DFT results

Within HSE06, Sc6TeO12 (R-3, no. 148) is found to have a volume of the conventional unit cell (hexagonal axes) of 648.7 Å³, a number of atoms in the cell of 57 and a volume per atom of 11.38 Å³. Within LDA, ZrTe2 (Pa-3, no. 205) is found to have a volume of the conventional unit cell (Z = 4) of 347.0 Å³ and a volume per atom of 28.91 Å³. Cd2ZnS2Te (P3m1) was studied in PET-OMAD-S (machine-learned potential), where its volume of the conventional unit cell equals 154.3 Å³, its number of formula units Z equals 1 and its volume per atom equals 25.72 Å³. Within SG4, Ga3Al5N7P (P3m1, no. 156) is found to have a volume of the conventional unit cell (16 atoms) of 186.8 Å³.